First-principles data

[r²SCAN with HSE06 band edges] Ga₃AlN₄ (space group P4̄3m, cubic), antisite nitrogen on the aluminum sublattice (NAl): ε(+1/+2) − E_v = 0.96 eV, E_c − ε(+1/+2) = 2.67 eV, ε(0/+1) − E_v = 2.29 eV, E_c − ε(0/+1) = 1.33 eV, ε(-1/0) − E_v = 2.44 eV, E_c − ε(-1/0) = 1.19 eV
[HSE] h-BN, complex of aluminum on the boron site and aluminum on the boron site (AlB–AlB) (remark: Al_B–Al_B(0) has rearranged away from the named sites; Al_B–Al_B(-1) has rearranged away from the named sites): ε(-1/0) − E_v = 4.44 eV, E_c − ε(-1/0) = 1.11 eV
[DD-RSH-CAM] Cd₃ZnS₄ (space group P4̄3m, cubic), antisite sulfur on the zinc sublattice (SZn): ε(+2/+3) − E_v = 0.32 eV, E_c − ε(+2/+3) = 2.61 eV, ε(+1/+2) − E_v = 0.50 eV, E_c − ε(+1/+2) = 2.42 eV, ε(0/+1) − E_v = 1.26 eV, E_c − ε(0/+1) = 1.67 eV
[HSE] Ba₃Si₂As₄ (space group C2/c, monoclinic), tellurium on the arsenic site (TeAs), Wyckoff site 8f, x = 0.24, y = 0.43, z = 0.25: ε(0/+1) − E_v = 1.31 eV, E_c − ε(0/+1) = 0.02 eV
[r²SCAN with HSE06 band edges] In₃AlN₄ (space group Cm, monoclinic), vacant nitrogen site (VN), 2a (0.43, 0, 0.1) (remark: further charges may be stable): ε(0/+1) − E_v = 1.40 eV, E_c − ε(0/+1) = 0.01 eV
[r²SCAN with HSE06 band edges] Y₃CuSiS₇ (space group P6₃, hexagonal), vacant silicon site (VSi) (remark: further charges may be stable): ε(-4/-2) − E_v = 1.82 eV, E_c − ε(-4/-2) = 0.93 eV
[HSE] polar orthorhombic HfO₂ (space group Pca2₁, orthorhombic), complex of aluminum on the hafnium site and zirconium on the hafnium site (AlHf–ZrHf) (remark: the host may rearrange around Al_Hf–Zr_Hf(+2)): ε(+1/+2) − E_v = 0.36 eV, E_c − ε(+1/+2) = 5.72 eV
[r²SCAN with HSE06 band edges] MgZnS₂ (space group Pmc2₁, orthorhombic), hydrogen interstitial (Hᵢ): ε(-1/+1) − E_v = 2.33 eV, E_c − ε(-1/+1) = 1.56 eV
[HSE] Ti₂Ru₃As₂ (space group R3m, rhombohedral), tin on the arsenic site (SnAs), 3a (0, 0, 0.25): ε(-1/0) − E_v = 0.00 eV, E_c − ε(-1/0) = 0.89 eV
[HSE] Al₂SbAs (space group I4̄2d, tetragonal), hydrogen interstitial (Hᵢ): ε(-1/+1) − E_v = 0.75 eV, E_c − ε(-1/+1) = 1.08 eV
[HSE] La₃ZnAlS₇ (space group P6₃, hexagonal), antisite lanthanum on the zinc sublattice (LaZn): ε(0/+1) − E_v = 2.75 eV, E_c − ε(0/+1) = 0.56 eV, ε(-1/0) − E_v = 2.78 eV, E_c − ε(-1/0) = 0.53 eV
[HSE] Tm₃B₅O₁₂ (space group Pmna, orthorhombic), native oxygen interstitial (Oᵢ) (remark: 4f levels left out): ε(-2/-1) − E_v = 4.01 eV, E_c − ε(-2/-1) = 3.16 eV
[HSE] CaMg(AsO₄)F (space group C2/c, monoclinic), molybdenum on the arsenic site (MoAs): ε(0/+1) − E_v = 4.40 eV, E_c − ε(0/+1) = 1.92 eV, ε(-1/0) − E_v = 5.96 eV
[r²SCAN with HSE06 band edges] MgTe₂O₅ (space group Pbcn, orthorhombic), antisite tellurium on the magnesium sublattice (TeMg): ε(-2/-1) − E_v = 1.78 eV, E_c − ε(-2/-1) = 1.59 eV
[DD-RSH-CAM] tetragonal ErPO₄, carbon on the oxygen site (CO) (remark: further charges may be stable; 4f levels left out): ε(-1/0) − E_v = 5.72 eV, E_c − ε(-1/0) = 4.39 eV, ε(-2/-1) − E_v = 6.82 eV, E_c − ε(-2/-1) = 3.30 eV
[r²SCAN+rVV10 with HSE06 band edges] Cd₄Te₃Se (space group Pmm2, orthorhombic), vacant selenium site (VSe) (remark: further charges may be stable): ε(0/+2) − E_v = 0.64 eV, E_c − ε(0/+2) = 0.76 eV
[HSE] bixbyite In₂O₃, complex of carbon on the oxygen site and germanium on the indium site (CO–GeIn) (remark: the host may rearrange around C_O–Ge_In(+7); C_O–Ge_In(+7) may not be converged; the host may rearrange around C_O–Ge_In(+5); C_O–Ge_In(+5) may not be converged): ε(+5/+7) − E_v = 0.86 eV, E_c − ε(+5/+7) = 1.74 eV
[r²SCAN] amorphous Al₂O₃, zirconium on the aluminum site (ZrAl), averaged over sites (remark: the same calculation in HSE06 failed its lab check; a learned potential made the glass): ε(0/+1) − E_v = 3.75 eV, ε(-1/0) − E_v = 4.10 eV, ε(-1/+1) − E_v = 3.92 eV
[r²SCAN with HSE06 band edges] Hf₂N₂S (space group P3̄m1, trigonal), phosphorus on the sulfur site (PS): ε(-1/0) − E_v = 0.01 eV, E_c − ε(-1/0) = 1.75 eV
[r²SCAN with HSE06 band edges] InSbO₄ (space group P2₁/c, monoclinic), vacant indium site (VIn): ε(+1/+2) − E_v = 0.64 eV, E_c − ε(+1/+2) = 2.10 eV, ε(0/+1) − E_v = 1.27 eV, E_c − ε(0/+1) = 1.47 eV, ε(-1/0) − E_v = 1.43 eV, E_c − ε(-1/0) = 1.30 eV
[HSE] double perovskite Sr₂MgWO₆ (space group I4/m, tetragonal), vacant tungsten site (VW): ε(+3/+4) − E_v = 0.50 eV, E_c − ε(+3/+4) = 3.95 eV, E_c − ε(+2/+3) = 3.02 eV
[DD-RSH-CAM] Ag₂SeO₃ (space group P2₁/c, monoclinic), cadmium on the silver site (CdAg), reduced coordinates (0.23, 0.08, 0.13), position 4e: ε(-1/+1) − E_v = 4.04 eV, E_c − ε(-1/+1) = 0.56 eV
[HSE] amorphous InGaZnO₄, tin on the indium site (SnIn), averaged over sites (remark: this method failed its lab check; a learned potential made the glass; only 3 of 6 sites gave a value): ε(-1/0) − E_v = 2.49 eV, E_c − ε(-1/0) = 0.26 eV
[DD-RSH-CAM] CuMg₂GaSe₄ (space group I4̄2m, tetragonal), antisite copper on the magnesium sublattice (CuMg): ε(0/+1) − E_v = 0.83 eV, E_c − ε(0/+1) = 2.21 eV, ε(-1/0) − E_v = 1.79 eV, E_c − ε(-1/0) = 1.25 eV